Calculated properties

According to PET-OMAD-S (machine-learned potential), Ag1 Al2 Ru1 Ti2 [P$\bar{6}$m2] has a lowest Γ-point phonon frequency excluding acoustic modes (imaginary reported as negative) of -71.62 cm^-1.
At the r²SCAN+U level, Ca4ZnCoSi4O14 [P-4] shows an electron effective mass in the ab plane of 0.47 m0 and an electron effective mass m$_e$* along the c direction of 0.55 m0.
According to DFT-r2SCAN, Ge1 Pd8 Sb2 [C2/m] has a Pd–Ge nearest-neighbor distance of 2.52 angstrom and a Pd–Sb nearest-neighbor distance of 2.62 angstrom.
According to r²SCAN+rVV10 and r²SCAN, MgCdSe2 [Pmc21] (remark: signs depend on the cell's orientation) has a piezoelectric coefficient e15 of 0.16 C/m2, a piezoelectric coefficient e24 of 0.16 C/m2, a piezoelectric coefficient e31 of 0.20 C/m2, a piezoelectric coefficient e32 of 0.19 C/m2 and a piezoelectric coefficient e33 of -0.37 C/m2.
According to vdW-DF-C09, Au1 Pd1 [Imma] (remark: doubtful: the k-mesh, or the interpolation on it, may be too coarse) has a density of states N(E) averaged over approximately E$_F$ ± 0.4 eV of 0.878 states/eV per atom.
As measured, B1 C4 Cs1 N4 (phase not stated) has a density of 2.013 g/cm³ (from X-ray cell). According to DFT-r2SCAN, B1 C4 Cs1 N4 [I4$_1$/a] has an E$_{hull}$ of 385 meV atom⁻¹, an E$_{coh}$ of 5.69 eV per atom and a density of 2.01 g/cm3.
At the r²SCAN+rVV10 level, Na2USnTe4 [P2/m] shows a net magnetization of 0.25 μ_B/atom.
At the DFT-r2SCAN level, VWNi6 [Pmm2] shows an absolute value of the spin moment μ$_S$ at the V site (SOC included) of 0.29 μ_B.
According to DFT-HSE06, Cl1 K15 O24 Zr8 [P1] has a density of 3.29 g/cm3 and an energy relative to the most stable decomposition products of 69 meV atom⁻¹.
At the r²SCAN+U level, MgCo2(PO4)2 [P21/c] shows a P–O nearest-neighbor distance of 1.53 angstrom, a Co–O nearest-neighbor distance of 1.98 angstrom and a Mg–O nearest-neighbor distance of 2.02 angstrom.
At the r²SCAN+U+rVV10 level, Br3 Mn1 N1 [C2/m] shows an electron effective mass along [010] of 1.8 m0.
At the DFT-r2SCAN level, F9 Sr1 Tl3 Zn2 [P$\bar{3}$m1] shows a Sr-site V$_{zz}$ of -6.82 ×10²¹ V/m², an asymmetry parameter η of the Sr EFG tensor of 0.00, a Sr quadrupolar coupling constant C$_Q$ (absolute value) of 50.3 MHz, a maximum strontium nuclear quadrupole resonance (NQR) frequency of 8.38 MHz, a Zn-site V$_{zz}$ of 0.89 ×10²¹ V/m² and an asymmetry parameter η of the Zn EFG tensor of 0.00.
According to HSE06 + spin-orbit coupling, Ge/ZnS0.1875Se0.8125 on Ge(110) (remark: this method failed a lab check: barrier for electrons) has a conduction band discontinuity ΔE$_c$ (positive if higher in the second layer) of 0.026 eV.
At the DFT-HSE06 level, Sr$_{Zr}$–Y$_{Zr}$ in monoclinic ZrO$_2$ [P2$_1$/c] (remark: the host may rearrange around Sr_Zr–Y_Zr(0)) shows a net magnetic moment of the defect with charge 0 of 1 μ_B.
According to r²SCAN+rVV10, a (110)-oriented Ba2 O5 Sc2 surface [Ima2] (remark: may be polar) has a γ$_{surf}$ of 1.74 J m-2.
According to DFT-r2SCAN, AgIn5Ga2 [Cmcm] has an Ag-site V$_{zz}$ of 2.19 ×10²¹ V/m², an asymmetry parameter η of the Ag EFG tensor of 0.61, a Ga-site V$_{zz}$ of 3.30 ×10²¹ V/m², an asymmetry parameter η of the Ga EFG tensor of 0.91, a Ga quadrupolar coupling constant C$_Q$ (absolute value) of 13.7 MHz and a maximum gallium nuclear quadrupole resonance (NQR) frequency of 7.71 MHz.
At the DFT-r2SCAN level, Ca3 Cu2 Mg2 P4 [P$\bar{3}$m1] shows a Fröhlich electron-phonon coupling parameter for holes of 0.566, a hole polaron stabilization energy of 22 meV and a mean LO phonon frequency ω$_{LO}$ of 38 meV.
At the DFT-r2SCAN level, Cu2ZnSnS4 [Pmn21] shows an average vibrational frequency of the copper atoms of 115 cm^-1, an average vibrational frequency of the zinc atoms of 144 cm^-1, an average vibrational frequency of the tin atoms of 141 cm^-1 and an average vibrational frequency of the sulfur atoms of 266 cm^-1.
At the HSE06 + spin-orbit coupling level, conduction electrons in B1 O1 S1 [P1] shows a S at carrier concentration 1e+18 cm⁻³ and T = 600 K of -734 uV/K, a S at carrier concentration 1e+19 cm⁻³ and T = 600 K of -536 uV/K, a S at carrier concentration 1e+20 cm⁻³ and T = 600 K of -337 uV/K and a S at carrier concentration 1e+21 cm⁻³ and T = 600 K of -134 uV/K.
According to r²SCAN with HSE06 band edges, W on Nb's site in BaNb2O6 [Pbam] (remark: further charges may be stable) has an unpaired electron count at charge +1 of 0.00 and an unpaired electron count at charge 0 of 1.
At the HSE06+D3(BJ) level, C$_8$H$_{22}$N$_2$O$_{20}$ [P$\bar{1}$] (at 1.5 GPa) (remark: doubtful: the cell's symmetry or starting geometry may have kept it from a lower structure) shows an effective mass of electrons of 7.10 m0.
According to r²SCAN+rVV10, Ho1 S2 Tl1 [R$\bar{3}$m] has an average vibrational frequency of the thallium atoms of 44 cm^-1, an average vibrational frequency of the holmium atoms of 107 cm^-1 and an average vibrational frequency of the sulfur atoms of 219 cm^-1.
According to HSE06 + spin-orbit coupling, holes in La4N2Te2Se [C2/m] has a S at carrier concentration 1e+18 cm⁻³ and T = 300 K of 456 uV/K, a S at carrier concentration 1e+19 cm⁻³ and T = 300 K of 266 uV/K, a S at carrier concentration 1e+20 cm⁻³ and T = 300 K of 119 uV/K and a S at carrier concentration 1e+21 cm⁻³ and T = 300 K of 39 uV/K.
According to DFT-r2SCAN, Al1 Co14 [P4$_2$/mnm] has a net magnetization of 1.68 μ_B/atom.